crystal  symmetry  functional  result
rhombohedral C$_{2}$Si$_{3}$Ge$_{5}$  R3m  r²SCAN  conventional cell volume (hexagonal axes) 528.0 Å³; number of formula units Z 3
tetragonal indium monoselenide (InSe)  I4/mcm  GGA-PBEsol  volume of the conventional unit cell (16 atoms) 423.4 Å³
monoclinic AlBNAs  Cm  rev-vdW-DF2  cell volume (Z = 4) 222.3 Å³
Ta3WTi2C6  P-3m1  r2SCAN+rVV10  unit-cell volume (Z = 1) 127.4 Å³